First-principles data

compound  symmetry  theory  remark  result
Ca8CoNi3  Pm  DFT (r2SCAN)  another spin order may be lower  magnetic moment 1.67 μB per formula unit
USn  P4/mmm  optB86b-vdW  another spin order may be lower  total spin moment 2.51 μB per formula unit
GaTiN2  R3m  DFT (r2SCAN)  -  total magnetic moment 0.00 μB/formula unit
BaLaAu  P63mc  r2SCAN+rVV10  -  magnetic moment per formula unit 0.2 μB
Hf3V3GeSi2  P-62m  DFT (LDA)  another spin order may be lower  total magnetic moment 1.00 μB/formula unit
rock-salt GaN  Fm-3m  hybrid DFT (HSE06)  -  net moment 0.00 μB/formula unit
BaDy2NiO5  Immm  TM  other calculations of this phase find no net moment  total spin moment 11.87 μB per formula unit
RbInO2  R-3m  hybrid DFT (HSE06)  -  total spin moment 0.00 μB/formula unit